Computed values

* Ba4Cu3Si20 (Pm-3n), temperature: 300: PET-OMat, anharmonic (SCPH), at 300 K, on a structure that the potential relaxed and DFT didn't equilibrium volume at room temperature (SCPH, MLIP) 20.82 Å^3/atom, SCPH vibrational entropy S_vib at room temperature (MLIP) 753 J/(mol K)
* GaAlSnSb2 (Pnma), temperature: 300: PET-MAD, anharmonic (SCPH), at 300 K, on a structure that the potential relaxed and DFT didn't equilibrium volume at room temperature (SCPH, MLIP) 30.60 Å^3/atom, SCPH vibrational entropy S_vib at room temperature (MLIP) 186.5 J/(mol K)
* AgCaBr3 (R3c), temperature: 300: PET-OMAD, anharmonic (SCPH), at 300 K (on a structure that the potential relaxed and DFT didn't) equilibrium volume at room temperature (SCPH, MLIP) 29.02 Å^3/atom, SCPH vibrational entropy S_vib at room temperature (MLIP) 238.5 J/(mol K)
* CaNi5Si3 (Cmcm), temperature: 300: PET-MAD, anharmonic (SCPH), at 300 K, on a structure that the potential relaxed and DFT didn't equilibrium volume at room temperature (SCPH, MLIP) 13.74 Å^3/atom, SCPH vibrational entropy S_vib at room temperature (MLIP) 227.7 J/(mol K)